{"formula": "CsTcO4 (cesium technetium oxide)", "sg": "Pnma, orthorhombic", "xc": "DFT-r2SCAN", "constant-volume heat capacity at 50 K [J/(mol K)]": 55.2, "constant-volume heat capacity at 100 K [J/(mol K)]": 76.2, "constant-volume heat capacity at 200 K [J/(mol K)]": 100.8, "constant-volume heat capacity at 298 K [J/(mol K)]": 115.2, "constant-volume heat capacity at 600 K [J/(mol K)]": 136.2, "constant-volume heat capacity at 1000 K [J/(mol K)]": 144.0}